Computed values

Formula	Symmetry	System	Theory	Remark	Result	measured
TmCuW2O8	P2/c	-	r2SCAN meta-GGA	-	modulus of hydrostatic compression 105 GPa	-
AlAs3O9	Cc	-	r2SCAN meta-GGA	-	calculated band-gap energy 3.7 eV	-
LaAgInGa2	I-4m2	-	r2SCAN meta-GGA	-	C11 131 GPa; C12 41.8 GPa; C13 52.7 GPa; C33 136 GPa; C44 57.5 GPa; C66 42.2 GPa	-
triclinic CuWO4	-	-	vdW-DF3-opt2	-	heat of formation -1.8 eV/atom	formation enthalpy -1.9088 eV/atom (298 K)
TiSe5	Cmcm	-	r2SCAN with spin–orbit coupling	The undoped crystal's own electrons and holes change the coefficient by 10 μV/K or more up to 10¹⁹ per cm³ at 300 K, up to 10¹⁹ at 600 K and up to 10²⁰ at 900 K, and the second set's often at heavier doping and lower temperature too. Those values, of which some even have their sign reversed, hang on the gap, and on giving electrons and holes the same relaxation time. r2SCAN usually makes a gap too narrow	undoped Seebeck coefficient at 300 K -26 uV/K; undoped Seebeck coefficient at 600 K -10 uV/K	-
Ni2MnTe6	C2/m	-	r2SCAN+rVV10	-	Ni–Te nearest-neighbor distance 2.55 Å; Mn–Te nearest-neighbor distance 2.70 Å	-
Na3BaCa3	P-6m2	(10-13) face	r2SCAN meta-GGA	-	surface formation energy 0.4 J m⁻²	-
amorphous Si72C28 at 2.301 g/cm³	-	-	r2SCAN+rVV10	a learned potential made the glass; this method failed its lab check; its conductivities tend to be low	Allen–Feldman thermal conductivity κ_AF at T = 100 K 0.384 W/(m K); Allen–Feldman thermal conductivity κ_AF at T = 150 K 0.542 W/(m K); Allen–Feldman thermal conductivity κ_AF at T = 200 K 0.638 W/(m K); Allen–Feldman thermal conductivity κ_AF at T = 250 K 0.697 W/(m K); Allen–Feldman thermal conductivity κ_AF at T = 400 K 0.779 W/(m K); Allen–Feldman thermal conductivity κ_AF at T = 500 K 0.802 W/(m K)	-
CsCaTaS4	P21/m	-	r2SCAN+rVV10 shifted to the HSE06 gap	-	direct optical absorption onset E_onset at 1 μm⁻¹ 3.71 eV; calculated absorption onset relative to the band gap 0.28 eV; direct optical absorption onset E_onset at 10 μm⁻¹ 3.85 eV; optical absorption coefficient for vertical transitions at a wavelength of 589 nm 0.00 per μm; ideal solar conversion efficiency of a 0.5 micron thick PV cell without phonon-assisted absorption 0.6 %	-
BaYPd2As2	P-3m1	-	r2SCAN meta-GGA	metallic, and in good metals electrons carry most of the heat	K/μ 2.34; longitudinal wave velocity 4.32 km/s; transverse speed of sound 2.25 km/s; average sound velocity 2.52 km/s; Debye temperature T_D 264 K; amorphous limit of the lattice thermal conductivity 0.61 W/(m K)	-
Cu deposited on β-Ga2O3 (001)	-	-	r2SCAN meta-GGA	-	interfacial energy per unit area (γ_int) 2.00 J m⁻²	-
Zr3Sn2C2	R-3m	-	r2SCAN meta-GGA	-	rigidity modulus 85 GPa; Young's modulus E 211 GPa	-